Ti2IrGe2 in C2/m by PET-OMat-S (machine-learned potential) => formation energy -0.59 eV per atom
KRhO2 in R3m by MACE-MPA-0 (machine-learned potential) => formation energy -1.14 eV per atom
Sr2CeCu2S5 in C2/m by r2SCAN meta-GGA => formation energy -1.73 eV per atom
Zr2Si in I4/mcm by GGA-PBEsol => formation energy -0.85 eV per atom; vs lab value: formation enthalpy -209.2 kJ/mol, or -0.7227 eV/atom